RhCu$_5$ (Cmmm) was studied in PET-MAD-S 1.6 (machine-learned potential), where its lowest optical phonon frequency at Γ (imaginary shown as negative) equals 138.7 1/cm.

In$_3$Al$_2$AsSb$_4$ (R3m) ((10$\bar{1}$0) biaxial strain, ε = +2%) was studied in vdW-DF2, where its lowest optical phonon frequency at Γ (imaginary shown as negative) equals 24.64 1/cm.

Within PBEsol, LuCuO$_2$ (P6$_3$/mmc) (-1.5% (10$\bar{1}$0) biaxial strain, out-of-plane dimension fixed) is found to have a lowest optical phonon frequency at Γ (imaginary shown as negative) of 17.68 1/cm, a relative permittivity ε$_r$ (electronic contribution, averaged over directions) of 5.336 and an isotropically averaged refractive index n(λ → ∞) of 2.310.

In$_2$Y$_2$B$_3$N$_7$ (Imm2) was studied in PET-OMat-S (machine-learned potential), where its lowest optical phonon frequency at Γ (imaginary shown as negative) equals -384.4 1/cm.

TiOsIrAl (F$\bar{4}$3m) was studied in PET-OMAD-S+D3(BJ) (machine-learned potential), where its lowest optical phonon frequency at Γ (imaginary shown as negative) equals 190.9 1/cm.

Within PET-OMat-S (machine-learned potential), CaRuFeGe$_2$ (I$\bar{4}$m2) is found to have a lowest optical phonon frequency at Γ (imaginary shown as negative) of 110.5 1/cm.

Within HSE12, In$_2$Al$_2$PAs$_3$ (P$\bar{4}$m2) ((110) biaxial strain, ε = +1%) is found to have a lowest optical phonon frequency at Γ (imaginary shown as negative) of 62.32 1/cm.

Mg$_2$Hg$_3$Zn$_3$S$_8$ (P3m1) was studied in PET-OMAD-S+D3(BJ) (machine-learned potential), where its lowest optical phonon frequency at Γ (imaginary shown as negative) equals 14.82 1/cm.

Within r²SCAN, CsKRb2Mg4P4 (I4mm) (-1% biaxial strain in the (100) plane) is found to have a lowest optical phonon frequency at Γ (imaginary shown as negative) of 63.71 1/cm, a relative permittivity ε$_r$ (electronic contribution, averaged over directions) of 5.541 and an isotropically averaged refractive index n(λ → ∞) of 2.354.

Within HSE06, MgHf$_2$Au$_3$ (P4/mmm) is found to have a lowest optical phonon frequency at Γ (imaginary shown as negative) of 49.13 1/cm.

Within PET-OMAD-S (machine-learned potential), Na$_3$SbS$_2$Se$_2$ (Fmm2) is found to have a lowest optical phonon frequency at Γ (imaginary shown as negative) of 66.17 1/cm.

Within r²SCAN, VPt$_5$ (Cmmm) is found to have a lowest optical phonon frequency at Γ (imaginary shown as negative) of 92.20 1/cm.